Formula, Symmetry, Functional, Result
K3Na3PuI8, R-3m, r2SCAN+U, "sizes of spin moments (with spin-orbit coupling, Pu) 5.54 μB; net spin moment (with spin-orbit coupling) 5.87 μB per formula unit"
Sc₂CoPtGa₄, #38, r²SCAN, "sizes of spin moments (with spin-orbit coupling, Co) 0.53 μB"
Zr₅MnSb₃, #189, r²SCAN, "sizes of spin moments (with spin-orbit coupling, Mn) 3.38 μB"
Ca2Co2Sn2C, C2/m, r²SCAN, "sizes of spin moments (with spin-orbit coupling, Co) 0.68 μB"
Cu₂NpSb₂O₄Se₂, #12, r²SCAN, "sizes of spin moments (with spin-orbit coupling, Np) 2.55 μB; net spin moment (with spin-orbit coupling) 2.88 μB per formula unit"
Np3CmO8, P-1, r2SCAN+U, "sizes of spin moments (with spin-orbit coupling, Cm) 6.22 μB; net spin moment (with spin-orbit coupling) 14.48 μB per formula unit"
Ta₂VSn, #40, r²SCAN, "sizes of spin moments (with spin-orbit coupling, V) 1.08 μB"
Ra₂CuHgO₄, #123, r²SCAN, "sizes of spin moments (with spin-orbit coupling, Cu) 0.47 μB"
Am₂Ru₂O₇, #227, r²SCAN, "sizes of spin moments (with spin-orbit coupling, Am) 5.00 μB; net spin moment (with spin-orbit coupling) 9.69 μB per formula unit"
CsTlCo₂Cl₆, #15, r2SCAN+U+rVV10, "sizes of spin moments (with spin-orbit coupling, Co) 2.57 μB"
K₄Ce₃ThS₈, #166, r2SCAN+rVV10, "sizes of spin moments (with spin-orbit coupling, Ce) 1.06 μB; net spin moment (with spin-orbit coupling) 3.76 μB per formula unit"
Rb3Np2HfS6, C2/m, r2SCAN+rVV10, "sizes of spin moments (with spin-orbit coupling, Np) 3.45 μB"